Compound & Symmetry & Case & Functional & Result \\
\hline
Tl2SnS2 & Fddd & - & hybrid DFT (HSE06) & calculated least direct gap 0.57 eV; calculated band gap with spin-orbit coupling 0.25 eV \\
Hg3SnSe2F6 & P-3m1 & - & r²SCAN+rVV10 & density 6.95 g/cm³; cohesive energy 3.06 eV/atom \\
Tl2O (dithallium oxide) & R-3m & sheet, N = 4 layers & SevenNet-l3i5+D3(BJ) (machine-learned potential) & cleavage energy 0.4 J/m² \\
ZrRuSi3 & I4mm & - & PBEsol, Reuss's bound at 300 K & Reuss bulk modulus at 300 K by PBEsol 142 GPa \\
HoThAl6 & P-6m2 & - & DFT (r2SCAN) & density 5.71 g/cm³; energy above competing phases 6 meV/atom; states at Fermi level 0.16 per eV per atom \\
O3-potassium chromite & - & u: 5.7, double counting: following, kelvin: 600 & PBEsol+DMFT at 600 K with U = 5.7 eV, paramagnetic & paramagnet's gap by DMFT 2.8 eV; paramagnet's largest lasting local moment along one axis by DMFT 2.9 μB; largest instantaneous local moment along one axis by DMFT 3.08 μB \\
La4Ni3O9 & Immm & - & DFT (r2SCAN) & volume 13 Å³ per atom \\
Fe5Ti3O12 & P1 & - & r²SCAN+U & energy above competing phases 13 meV/atom \\